Within r2SCAN, LaAu2ZnSi (I-4m2, No. 119) is found to have a Zn NQCC (absolute value) of 4.45 MHz, a maximum zinc nuclear quadrupole resonance (NQR) frequency of 1.34 MHz, a principal component of the electric field gradient at the silicon site of -1.72 ×10²¹ V/m² and a (Vxx − Vyy)/Vzz at the Si site of 0.00.

Free carriers (electrons) in SrAl2Si2O8 (P-3c1, No. 165) was studied in HSE06 + SOC, where its Seebeck coefficient at 900 K and a carrier concentration of 1e+18 cm⁻³ equals -543 uV/K and its Seebeck coefficient at 900 K and a carrier concentration of 1e+19 cm⁻³ equals -346 uV/K.

Within r2SCAN, the (0001) face of LaYPt2Ga2 (P-3m1, No. 164) (terminated by a half layer of La, with PtGa beneath) is found to have a mean in-plane tensile surface stress of 0.5 N/m.

Within r2SCAN+rVV10, C40H24CuN6O6 (P-1) is found to have an elastic tensor component C45 of 2.0 GPa, an elastic tensor component C46 of 1.2 GPa and an elastic tensor component C56 of 5.2 GPa.

Within r2SCAN+rVV10, ordered Bi2Te1.5S1.5 (R3m, No. 160) is found to have a 1D u_rms(Bi) at 298 K of 0.117 Å, a 1D u_rms(Te) at 298 K of 0.109 Å and a 1D u_rms(S) at 298 K of 0.112 Å.

Within r2SCAN+U, CaCrF5 (C2/c, No. 15) is found to have a formation enthalpy of -3.6 eV per atom.

Within r2SCAN, NbNi4B2 (Cmmm, No. 65) is found to have an elastic tensor component C44 of 152 GPa, an elastic tensor component C55 of 200 GPa and an elastic tensor component C66 of 151 GPa.

Sr2ZnFeO6 (Fm-3m, No. 225) was studied in r2SCAN+U, where its real part of the dielectric constant at a wavelength of 633 nm equals -0.52 and its imaginary part of the dielectric function at 633 nm equals 9.9.

Cu3AsTe4 (I-42m, No. 121) was studied in PBEsol, where its V/N equals 26 A^3/atom.

Within r2SCAN+rVV10, Cs2Sc2PaSe6 (C2/m, No. 12) is found to have an elastic tensor component C46 of 6.6 GPa.

amorphous Co50Fe39B11 was studied in r2SCAN (remark: a learned potential made the glass), where its harmonic specific heat at 100 K equals 0.232 J/(g K), its harmonic specific heat at 150 K equals 0.323 J/(g K), its harmonic specific heat at 200 K equals 0.374 J/(g K), its harmonic specific heat at 250 K equals 0.404 J/(g K), its harmonic specific heat at 300 K equals 0.423 J/(g K) and its harmonic specific heat at 400 K equals 0.444 J/(g K).

PdBe4Al (F-43m, No. 216) was studied in r2SCAN, where its principal component of the electric field gradient at the palladium site equals 0.00 ×10²¹ V/m², its principal component of the electric field gradient at the beryllium site equals -0.35 ×10²¹ V/m², its (Vxx − Vyy)/Vzz at the Be site equals 0.00, its Be NQCC (absolute value) equals 0.454 MHz, its maximum beryllium nuclear quadrupole resonance (NQR) frequency equals 0.227 MHz and its principal component of the electric field gradient at the aluminum site equals 0.00 ×10²¹ V/m².